CdSnCl4 (P2/m) was studied in r2SCAN+rVV10, where its unit cell volume equals 162.5 Å³ and its number of formula units Z equals 1. Within HSEsol, Al5N2P3 (R3m) is found to have a conventional cell volume (hexagonal axes) of 475.7 Å³ and a number of formula units Z of 3. Within DFT-PBEsol, Mg3ZnC4N8 (C2) is found to have a conventional cell volume of 436.5 Å³ and a number of formula units Z of 2. gallium orthovanadate (GaVO4) (Cmcm) was studied in PET-MAD-S 1.6 (machine-learned potential), where its unit cell volume equals 275.7 Å³ and its number of atoms in the cell equals 24. Within DFT (r2SCAN), Sr2IrNiO6 (Fm-3m) is found to have a cell volume V (Z = 4) of 483.0 Å³. Within DFT-PBEsol, Ag4Zn5Al (P4/mmm) is found to have a cell volume V (Z = 1) of 152.6 Å³ and a volume per atom of 15.26 Å³. Within DFT (r2SCAN), Cd4ZnSTe4 (R3m) is found to have a conventional cell volume (hexagonal axes) of 954.1 Å³, a number of atoms in the cell of 30 and a volume per atom of 31.80 Å³. Within GFN1-xTB (tight binding), ZrMo3S8 (Pmm2) (remark: doubtful: it relaxed to a cell whose proportions differ from the given one's by over 8%) is found to have a unit-cell volume (12 atoms) of 224.2 Å³. Li2MgHfO4 (P-4m2) was studied in DFT (r2SCAN), where its unit-cell volume (16 atoms) equals 157.9 Å³. Within optB88-vdW, Ba2IrAuN (P4/mmm) is found to have a cell volume (Z = 1) of 125.6 Å³. LiRuBr4 (I-4) was studied in r2SCAN0, where its volume of the conventional unit cell equals 386.5 Å³ and its number of formula units Z equals 2. Within DFT-PBEsol, MgCd2Te3 (P3m1) is found to have a unit-cell volume of 203.6 Å³ and a number of formula units Z of 1. trilithium niobate (Li3NbO4) (Pmn2_1) was studied in SevenNet-0 (machine-learned potential), where its unit cell volume equals 189.8 Å³, its number of formula units Z equals 2 and its volume per atom equals 11.87 Å³. Within DFT-PBEsol, MnZn6 (Cmmm) (remark: doubtful) is found to have a cell volume (14 atoms) of 202.1 Å³. Within DFT (r2SCAN), IrGa2 (P-62m) is found to have a unit-cell volume (Z = 3) of 133.6 Å³. Within r2SCAN+rVV10, L12 Pd3Sn is found to have a volume of the conventional unit cell of 63.20 Å³ and a number of atoms in the cell of 4.